Calculated properties

| crystal | space group | method | electronic specific heat coefficient γ calculated with r2SCAN [mJ/(mol K²)] |
|---|---|---|---|
| hexagonal Ga$_2$Mo$_2$C | P6$_3$/mmc, no. 194 | r2SCAN with the coupling to phonons | 5.32 |
| orthorhombic Mo$_5$Ta$_6$Hf | Immm, no. 71 | r2SCAN with the coupling to phonons | 31.24 |
| testibiopalladite (PdSbTe) | - | r2SCAN with the coupling to phonons | 4.07 |
| cubic Zr$_3$MgP$_4$ | Pm$\bar{3}$m, no. 221 | r2SCAN with the coupling to phonons | 8.11 |
| monoclinic Rh$_2$Th$_5$ | C2/c, no. 15 | r2SCAN with the coupling to phonons | 35.13 |
| hexagonal AlOs$_3$Sc$_2$ | P6$_3$/mmc, no. 194 | r2SCAN with the coupling to phonons | 22.70 |
| NdB2C | R-3m | r2SCAN with the coupling to phonons | 3.85 |